{"formula": "trirutile lithium hexafluorogermanate", "case": "Ge interstitial (Ge_i), in the growth regime where the defect forms most readily", "xc": "r2SCAN with HSE06 band edges", "remark": "further charges may be stable", "formation energy for EF in the middle of the band gap [eV]": 2.04}
{"formula": "cubic RuAl(100) on top of cubic NaCl(100)", "xc": "r2SCAN+rVV10 with HSE06 band edges", "remark": "this method failed a lab check: a barrier's change between two metals on one substrate", "n-type Schottky barrier [eV]": 1.71, "p-type Schottky barrier [eV]": 4.97}
{"formula": "Tl3Cr2PuS6", "sg": "#12", "xc": "HSE06", "theoretical VBM–CBM gap [eV]": 0.33}
{"formula": "Mg4Au", "sg": "#87", "xc": "r2SCAN", "ε1 at 633 nm": -26, "ε2 at 633 nm": 19}
{"formula": "K2Ge3Te5", "sg": "#12", "xc": "r2SCAN shifted to the HSE06 gap + spin-orbit coupling", "α at 589 nm (direct transitions only) [per μm]": 21, "ideal PCE at 0.5 μm absorber thickness (direct transitions only) [%]": 4.2}
{"formula": "Rb2Cu2SnTe4", "sg": "Fmm2", "xc": "r2SCAN", "magnetic moment [Bohr magnetons per atom]": 0.00}
{"formula": "Zn2SnGeAs4", "sg": "#82", "xc": "r2SCAN", "formation energy from the elements [eV/atom]": -0.24}
{"formula": "Pt4Ni2GeSi2", "sg": "#6", "case": "Sb substitutional on Si (SbSi) (site 2 of 2), 1/8 substitution", "xc": "v2-sregTM", "density of states within about 0.4 eV of the Fermi energy [states/eV per atom]": 0.257}
{"formula": "Ba2Ag2SbP", "sg": "#187", "xc": "r2SCAN + spin-orbit coupling", "remark": "The undoped crystal's own electrons and holes change the coefficient by 10 μV/K or more up to 10¹⁸ per cm³ at 300 K, up to 10¹⁹ at 600 K and up to 10²⁰ at 900 K, and the second set's often at heavier doping and lower temperature too. Those values hang on the gap, and on giving electrons and holes the same relaxation time. r2SCAN usually makes a gap too narrow. HSE06 gives these bands a gap of 0.38 eV", "300 K thermoelectric power (TEP) without doping [μV/K]": 46, "600 K thermoelectric power (TEP) without doping [μV/K]": 7, "900 K thermoelectric power (TEP) without doping [μV/K]": 8}
{"formula": "Rb2MnSiS4", "sg": "Fddd", "xc": "r2SCAN+rVV10", "mean-field transition temperature TMF [K]": 32, "TCW [K]": -34}
{"formula": "(110) L12 Ni3Pt surface", "case": "terminated by half a layer of Ni, with NiPt beneath", "xc": "r2SCAN", "mean in-plane tensile surface stress [N/m]": 2.0}
{"formula": "YNi(SO4)(OH)3", "sg": "#62", "xc": "HSE06", "theoretical VBM–CBM gap [eV]": 5.70}